Simulation summary

compound; symmetry; system; method; remark; result; experimental value
tetragonal BaNi8P4; I4/m, No. 87; -; r2SCAN; -; "energy width ΔE of the hyperbolic window 0.00 eV; interband ε2 averaged over 800–2500 nm 39"; -
monoclinic C4H11NO3S; P21/c, No. 14; -; r2SCAN+rVV10 shifted to the HSE06 gap; -; "static refractive index n(0) 1.58; high-frequency dielectric constant 2.49; refractive index at a wavelength of 589 nm 1.59; optical anisotropy Δn in the long-wavelength limit 0.013; Δn(589 nm) 0.013; V-number 76"; -
YbCl2; P-3m1; -; r2SCAN+D3(BJ); doubtful: two programs disagree under rVV10; hole effective mass (harmonic mean over directions) 9.304 m_e; -
monoclinic K2Ca6Si4O15; P2/c, No. 13; -; r2SCAN with HSE06 band edges; only lower bounds; "Fermi-level limit for hole doping measured upward from the top of the valence band 1.66 eV; n-type pinning energy below the conduction band minimum 2.05 eV"; -
CuReO4; P3121; -; r2SCAN+U; -; "mass per unit volume 5.13 g/cm^3; E_compound − E_competing phases 19 meV per atom"; CuReO4 (phase not stated): density 5.7 g/cm³
KDy(SO4)2·H2O; P21/c; (011) surface, ending in H over 2 O (out of O2H), half a plane of K2O2H2, H (out of O2H) and O, from the bulk band edges; HSE06; 4f levels left out; surface IP 8.24 eV; -
RbPuO(PO4); C2/c; -; HSE06; -; calculated band gap 2.67 eV; -
rhombohedral HgIn2Se2; R-3m, No. 166; -; r2SCAN+rVV10; -; cell volume per atom 30.9 Å3/atom; -
GaSiP; R3m; -; PET-OMAD-S (machine-learned potential); -; cell volume per atom 20.1 Å3/atom; -
K3Ho2TmSe6; C2/m; -; r2SCAN+rVV10 shifted to the HSE06 gap; -; "static refractive index n(0) 2.27; high-frequency dielectric constant 5.17; refractive index at a wavelength of 589 nm 2.41; optical anisotropy Δn in the long-wavelength limit 0.120; Δn(589 nm) 0.164; V-number 12"; -
trigonal Cs2PtC2; P-3m1, No. 164; at 600 kelvin; r2SCAN; -; "median free path of the heat carriers 7.5 nm; median speed of heat-carrying phonons 5.7 km s⁻¹; κ-weighted median phonon relaxation time 1.3 ps"; -
tetragonal Sr5Zn4In; P4/mmm, No. 123; -; r2SCAN; -; "absorptive part of the interband relative permittivity at 3 eV 4.1; absorptive part of the interband relative permittivity at 5 eV 4.8"; -